We ran r²SCAN with HSE06 band edges on Al incorporated on the Be sublattice in wurtzite BeSe and found that its unpaired electrons (charge +1) is 0.00, its unpaired electrons (charge 0) is 1 and its unpaired electrons (charge -1) is 0.00.
We ran r²SCAN on WZrTa2Ge2 (I4mm) (on the lattice of HfZrTa2Ge2) and found that its lowest optical phonon at the zone centre (negative if imaginary) is 64.27 cm⁻¹.
We ran r²SCAN+U on Na2FeSn(PO4)3 (C2) and found that its energy of formation is -2.36 eV per atom.
We ran HSE12 on IrCo6Pt5 (Cmmm) and found that its net moment is 1.36 μB per atom.
We ran HSE on Li16NiFe8B7O32 (C2) and found that its computed band gap is 3.44 eV.
We ran r²SCAN on Ni3Cd (I4/mmm) and found that its net moment is 0.33 μB per atom.
When Cs2PbZn2S4 (C2/m) is calculated with r²SCAN+rVV10, the energy of formation is -1.08 eV per atom.
We ran HSE12 on a 2D sheet of HfTiSSe3 and found that its ionization potential is 6.06 eV.
We ran LC-ωPBE on Si2SnGe (P-4m2) (3 + 3 superlattice) and found that its computed band gap is 4.82 eV.
When Ti2Ru3Sb2 (R3m) is calculated with r²SCAN (remark: signs depend on the cell's orientation), the electrons' part of the Pockels coefficient (r33) is -0.25 pm/V, the electrons' part of the Pockels coefficient (r51) is 0.09 pm/V, the electrons' part of the Pockels coefficient (r13) is 0.08 pm/V and the electrons' part of the Pockels coefficient (r22) is -0.59 pm/V.
When Sc4ZnGa3 (R-3m) is calculated with r²SCAN, the mean Bader charge (Sc) is 1.39 e, the mean Bader charge (Zn) is -1.09 e and the mean Bader charge (Ga) is -1.49 e.
When zinc-blende BeS (F-43m) (-1.5% biaxial strain in the (111) plane) is calculated with HSE, the computed band gap is 4.05 eV. Experiment gives unstrained BeS (F-43m) a band gap of 5.5 eV.
We ran r²SCAN on Zr2TaC3 (I4/mmm) and found that its field gradient Vzz (Zr) is 2.62 ×10²¹ V/m², its field gradient's asymmetry (Zr) is 0.00, its quadrupole coupling size (Zr) is 11.1 MHz, its highest NQR line (Zr) is 3.34 MHz, its field gradient Vzz (Ta) is -21.0 ×10²¹ V/m² and its field gradient's asymmetry (Ta) is 0.00.
When Sr2MgPd4Al3 (P-4m2) is calculated with r²SCAN, the states at the Fermi level per eV per atom of its element (Sr 4d) is 0.43, the states at the Fermi level per eV per atom of its element (Pd 4d) is 0.18 and the states at the Fermi level per eV per atom of its element (Al 3p) is 0.61.
When the H–Hf complex (H_i–Hf_La) in A-La2O3 is calculated with r²SCAN, the transition level above valence band (+2/0) is 2.60 eV.
We ran r²SCAN+rVV10 on BaYCuSe3 (Cmcm) (at 300 K) and found that its lattice thermal conductivity within one 100 nm grain (a) is 2.5 W/(m K), its lattice thermal conductivity within one 100 nm grain (b) is 1.0 W/(m K) and its lattice thermal conductivity within one 100 nm grain (c) is 1.6 W/(m K).
We ran r²SCAN+rVV10 shifted to the HSE06 gap on Rb2Zn3Se4 (Ibam) and found that its refractive index at long wavelengths is 2.24, its electronic permittivity is 5.01, its refractive index at 589 nm is 2.35, its birefringence at long wavelengths is 0.049, its birefringence at 589 nm is 0.059 and its Abbe number is 15.
We ran r²SCAN on Sc3NiZn8 (R3m) and found that its mean Bader basin volume (Sc) is 12.0 Å³, its mean Bader basin volume (Ni) is 17.2 Å³ and its mean Bader basin volume (Zn) is 16.7 Å³.
When SrMg3Pd2 (P6/mmm) is calculated with r²SCAN, the energy of formation is -0.53 eV per atom.
We ran r²SCAN+rVV10 on C18H33N3O5 (P1) and found that its elastic constant (C44) is 4.4 GPa, its elastic constant (C55) is 2.9 GPa, its elastic constant (C66) is 4.7 GPa, its elastic constant (C14) is 2.4 GPa, its elastic constant (C15) is 2.4 GPa and its elastic constant (C16) is 1.7 GPa.
We ran r²SCAN on the O–Sn complex (O_i–Sn_Hf) in m-HfO2 (remark: the host may rearrange around Sn_Hf–O_i(-4)) and found that its metastable transition level above valence band (-3/-4) is 3.60 eV.
We ran r²SCAN on LaPt2Si2 (P4/nmm) (remark: has imaginary modes; without LO-TO splitting) and found that its top optical phonon is 342 cm⁻¹.
We ran r²SCAN+rVV10 on the (111) surface plane of HgBe3Te4 (I-42m) (remark: may be polar) and found that its surface energy is 0.64 J/m².
When Mn3ReN4 (P-43m) (double counting: following, kelvin: 600) is calculated with r²SCAN+DMFT at 600 K, paramagnetic, the paramagnet's gap by DMFT is 0.0 eV and the largest instantaneous local moment along one axis by DMFT is 4.27 μB.
We ran PET-OMAD-S (machine-learned potential) on ScGaY2N4 (Cmmm) and found that its lowest optical phonon at the zone centre (negative if imaginary) is -102.4 cm⁻¹.
We ran HSE06+SOC on hole carriers in La4N2Se2S (C2/m) and found that its highest power factor over relaxation time (300 K) is 4.4 ×10¹⁰ W/(m K² s), its highest power factor over relaxation time (600 K) is 11 ×10¹⁰ W/(m K² s) and its highest power factor over relaxation time (900 K) is 19 ×10¹⁰ W/(m K² s).
When the (0001) surface of A-type Pr2O3 (P-3m1) (slab: large) is calculated with the study of adsorption in HSE06+D4 (starting from r²SCAN's structures), the adsorption energy of H by HSE06+D4 is 1.401 eV.
We ran r²SCAN on Ca2ZrO4 (Pbam) and found that its isochoric specific heat at 298 K is 0.593 J/(g K).
We ran ωB97X on AlB2N2P (P3m1) (at 4 GPa) and found that its computed band gap is 5.56 eV.
When C2H10MoN2O10S2 (C2/c) is calculated with r²SCAN+U+rVV10 shifted to the HSE06 gap, the onset of direct absorption at 1 per μm is 4.46 eV, the computed onset above band gap is 0.09 eV, the onset of direct absorption at 10 per μm is 4.83 eV, the direct absorption at 589 nm is 0.00 per μm and the efficiency of an ideal solar cell 0.5 μm thick by direct absorption is 0.0 %.
We ran GGA-PBEsol on Cu2InMnSe4 (I-42m) and found that its volume is 22.6 Å³ per atom.
When CaHfWO6 (P-31c) is calculated with r²SCAN shifted to the HSE06 gap, the onset of direct absorption at 1 per μm is 5.04 eV, the computed onset above band gap is 0.05 eV, the onset of direct absorption at 10 per μm is 5.17 eV, the direct absorption at 589 nm is 0.00 per μm and the efficiency of an ideal solar cell 0.5 μm thick by direct absorption is 0.0 %.